NiP [Pbca]
functional: r²SCAN
vib. entropy (50 K): 2.0 J/(mol K)
vib. entropy (100 K): 10.6 J/(mol K)
vib. entropy (200 K): 31.0 J/(mol K)
vib. entropy (298 K): 47.2 J/(mol K)
vib. entropy (600 K): 79.6 J/(mol K)
vib. entropy (1000 K): 104.6 J/(mol K)